DFT results

According to r2SCAN+rVV10, Au2SiTe3 (space group Imm2, orthorhombic) has a Te 5p-band center vs. EF (occupied states) of -3.69 eV.
At the r2SCAN level, Cu3GeSeS3 (space group Cm, monoclinic) shows a Se 4p-band center vs. EF (occupied states) of -3.49 eV, an occupation n_3p per S atom of 4.7 and a S 3p-band center vs. EF (occupied states) of -4.07 eV.
According to r2SCAN+rVV10, UHTeI (space group R3m, rhombohedral) has a Te 5s-band center vs. EF (occupied states) of -10.29 eV, an occupation n_5p per Te atom of 4.1, a Te 5p-band center vs. EF (occupied states) of -1.75 eV, an occupation n_5p per I atom of 5.0 and an I 5p-band center vs. EF (occupied states) of -3.41 eV.
According to r2SCAN+rVV10, La4SbTe2S (space group P2/m, monoclinic) has a S 3p-band center vs. EF (occupied states) of -4.63 eV.
At the r2SCAN level, Sn3SbAs4 (space group Cmmm, orthorhombic) shows a Sb 5p-band center vs. EF (occupied states) of -3.93 eV, an occupation n_4s per As atom of 1.7, an As 4s-band center vs. EF (occupied states) of -10.85 eV, an occupation n_4p per As atom of 3.6 and an As 4p-band center vs. EF (occupied states) of -3.29 eV.
At the r2SCAN level, Y4CTe (space group C2/c, monoclinic) shows a Te 5p-band center vs. EF (occupied states) of -4.28 eV.
At the r2SCAN+rVV10 level, Cr3Tl2Te6 (space group C2/m, monoclinic) shows a Te 5s-band center vs. EF (occupied states) of -11.09 eV, an occupation n_5p per Te atom of 4.4 and a Te 5p-band center vs. EF (occupied states) of -2.60 eV.
According to r2SCAN, Sc6As5Te (space group C2/m) has a Te 5s-band center vs. EF (occupied states) of -12.45 eV, an occupation n_5p per Te atom of 4.6 and a Te 5p-band center vs. EF (occupied states) of -4.06 eV.
According to r2SCAN+rVV10, La2CuSnSe5 (space group Cmc21) has a Sn 5s-band center vs. EF (occupied states) of -6.34 eV, an occupation n_5p per Sn atom of 1.8, an occupation n_4p per Se atom of 4.6 and a Se 4p-band center vs. EF (occupied states) of -3.07 eV.
According to r2SCAN+rVV10, GaHgSbTe (space group R3m, rhombohedral) has a Sb 5s-band center vs. EF (occupied states) of -9.66 eV, an occupation n_5p per Sb atom of 3.5, a Sb 5p-band center vs. EF (occupied states) of -2.88 eV, an occupation n_5s per Te atom of 1.8, a Te 5s-band center vs. EF (occupied states) of -11.49 eV and an occupation n_5p per Te atom of 4.7.
According to r2SCAN, Cu2GaS3 (space group Imm2) has a S 3p-band center vs. EF (occupied states) of -3.76 eV.
At the r2SCAN+rVV10 level, PaSc2Na3Te6 (space group C2/m, monoclinic) shows a Te 5s-band center vs. EF (occupied states) of -11.85 eV, an occupation n_5p per Te atom of 4.7 and a Te 5p-band center vs. EF (occupied states) of -3.45 eV.
At the r2SCAN+rVV10 level, Y6As2TeSe3 (space group C2/m, monoclinic) shows a Te 5s-band center vs. EF (occupied states) of -12.96 eV, an occupation n_5p per Te atom of 4.5, a Te 5p-band center vs. EF (occupied states) of -4.55 eV, an occupation n_4p per Se atom of 4.6 and a Se 4p-band center vs. EF (occupied states) of -5.09 eV.
At the r2SCAN level, Zr6GaC4 (space group Cmcm) shows a C 2p-band center vs. EF (occupied states) of -2.84 eV.
At the r2SCAN level, SnZr4C3 (space group P6_3/mmc, hexagonal) shows a C 2p-band center vs. EF (occupied states) of -3.18 eV.
At the r2SCAN+rVV10 level, K4LiCe3Se8 (space group R-3m) shows a Se 4p-band center vs. EF (occupied states) of -1.97 eV.